## CsH<sub>3</sub>Mn (space group P6<sub>3</sub>/mmc)
r2SCAN+rVV10 results
density: 4.09 g/cm3
energy of cohesion: 2.42 eV per atom

## BaNiO₂ (space group Cmcm)
r2SCAN results
density: 6.04 g/cm3
energy relative to competing phases: -80 meV per atom
energy of cohesion: 5.16 eV per atom

## C<sub>3</sub>Nb<sub>2</sub> (space group R-3m)
r2SCAN results
density: 6.47 g/cm3
energy of cohesion: 7.23 eV per atom
D(E<sub>F</sub>): 0.382 per eV per atom

## CoCs<sub>2</sub>FeO<sub>6</sub> (space group P2<sub>1</sub>/m)
r2SCAN+U results
density: 4.17 g/cm3
energy relative to competing phases: 235 meV per atom

## AlZn (space group P6<sub>3</sub>/mmc)
r2SCAN results
density: 5.06 g/cm3
energy relative to competing phases: 24 meV per atom
energy of cohesion: 2.51 eV per atom
D(E<sub>F</sub>): 0.31 per eV per atom

## Br<sub>12</sub>Mn<sub>3</sub>W<sub>2</sub> (space group P2/m)
r2SCAN+U+rVV10 results
density: 5.22 g/cm3

## AgAl<sub>2</sub>CuS<sub>2</sub>Se<sub>2</sub> (space group P1)
PBE results
density: 4.252 g/cm3
average distance from each atom to its closest neighbor: 2.354 Å
cell parameter a: 5.666 Å
length of lattice vector b: 5.672 Å
c: 6.708 Å
average distance from Cu to its 4 nearest neighbors: 2.412 Å

## O<sub>4</sub>PbSe (space group I4<sub>1</sub>/a)
r2SCAN results
density: 6.75 g/cm3
energy relative to competing phases: 11 meV per atom
energy of cohesion: 3.82 eV per atom
measured: O4PbSe (P21/c): density = 6.37 g/cm³ (293 K)

## Sc3Fe8Al (space group P3m1)
r2SCAN results
density: 5.94 g/cm3
energy relative to competing phases: 43 meV per atom
energy of cohesion: 4.56 eV per atom
D(E<sub>F</sub>): 0.60 per eV per atom

## CrB-type PdZr
r2SCAN results
density: 8.63 g/cm3
energy relative to competing phases: -20 meV per atom
energy of cohesion: 5.58 eV per atom
D(E<sub>F</sub>): 0.51 per eV per atom

## N<sub>2</sub>NaNi<sub>2</sub>Sr (space group P-4m2)
r2SCAN results
density: 4.64 g/cm3
energy relative to competing phases: 56 meV per atom
energy of cohesion: 3.96 eV per atom
D(E<sub>F</sub>): 0.36 per eV per atom

## CaRhBi (space group F-43m)
r2SCAN results
density: 7.94 g/cm3
energy relative to competing phases: 147 meV per atom
energy of cohesion: 3.79 eV per atom
D(E<sub>F</sub>): 0.90 per eV per atom